{"formula": "tetragonal YMg2Ga", "sg": "P4/mmm, No. 123", "xc": "r²SCAN", "E_f [eV atom⁻¹]": -0.32}